DFT (r2SCAN) predicts that Ba3Ag2In4 (C2/m) has a width of the photon-energy range with hyperbolic dispersion of 0.00 eV and a mean ε2 over 800–2500 nm (interband only, no Drude term) of 36.
DFT (r2SCAN) predicts that Y2Au6Si3 (P-62m) has a width of the photon-energy range with hyperbolic dispersion of 0.00 eV and a mean ε2 over 800–2500 nm (interband only, no Drude term) of 44.
DFT (r2SCAN) gives Pd5ZnIn4 (P4/mmm) a width of the photon-energy range with hyperbolic dispersion of 0.00 eV and a mean ε2 over 800–2500 nm (interband only, no Drude term) of 15.
DFT (r2SCAN) predicts that YNiGe3 (I4mm) has a width of the photon-energy range with hyperbolic dispersion of 0.00 eV and a mean ε2 over 800–2500 nm (interband only, no Drude term) of 41.